{"compound": "GeHfO8Zn4", "space_group": "No. 12", "method": "DFT (PBEsol)", "unit cell volume [Å³]": 310.6, "number of atoms in the cell": 28}
{"compound": "ZrCoSi", "space_group": "Pnma", "method": "DFT (PBE)", "volume of the conventional unit cell [Å³]": 177.8, "number of atoms in the cell": 12}
{"compound": "Al6CuTa", "space_group": "No. 123", "method": "PET-MAD-S 1.6 (machine-learned potential)", "conventional cell volume (8 atoms) [Å³]": 120.8, "volume per atom [Å³]": 15.11}
{"compound": "Ge8Ni7Ti9", "space_group": "No. 6", "method": "DFT (r2SCAN)", "volume of the conventional unit cell (24 atoms) [Å³]": 337.7}
{"compound": "Cs6Ge7Pt7", "space_group": "No. 174", "method": "vdW-DF3-opt2", "unit cell volume [Å³]": 612.4, "number of formula units Z": 1, "volume per atom [Å³]": 30.62}
{"compound": "Al4Sb3P", "space_group": "P-43m", "method": "DFT (PBE)", "unit-cell volume [Å³]": 220.9, "number of atoms in the cell": 8}
{"compound": "Co2O(PO4)", "space_group": "C2/c", "method": "r2SCAN+U", "volume of the conventional unit cell (Z = 4) [Å³]": 346.6}
{"compound": "Mo2SiZr2", "space_group": "No. 12", "method": "DFT (r2SCAN)", "unit cell volume [Å³]": 2486, "number of formula units Z": 28}
{"compound": "Au6InTi2", "space_group": "No. 12", "method": "DFT (r2SCAN)", "unit-cell volume [Å³]": 315.5, "number of atoms in the cell": 18}
{"compound": "FeNi3", "space_group": "No. 166", "method": "EAM (force field)", "volume of the conventional unit cell (hexagonal axes, 12 atoms) [Å³]": 128.8, "volume per atom [Å³]": 10.73}
{"compound": "Al4W", "space_group": "No. 87", "method": "DFT (r2SCAN)", "cell volume V [Å³]": 151.0, "number of atoms in the cell": 10}
{"compound": "Ga5InSb6", "space_group": "No. 146", "method": "DFT (PBEsol)", "volume of the unit cell (hexagonal axes, Z = 3) [Å³]": 1061}
{"compound": "HfO6Sr2Zr", "space_group": "No. 12", "method": "hybrid DFT (HSE06)", "cell volume V [Å³]": 275.1, "number of formula units Z": 2}
{"compound": "Cr2LaNaO8", "space_group": "No. 119", "method": "DFT (r2SCAN)", "conventional cell volume [Å³]": 349.0, "number of formula units Z": 2, "volume per atom [Å³]": 14.54}
{"compound": "Cu2GeHgTe4", "space_group": "No. 82", "method": "r2SCAN+rVV10", "cell volume V [Å³]": 452.0, "number of formula units Z": 2}
{"compound": "Cs2I6PbSn", "space_group": "No. 123", "method": "DFT (PBE)", "volume of the unit cell (Z = 1) [Å³]": 513.8, "volume per atom [Å³]": 51.38}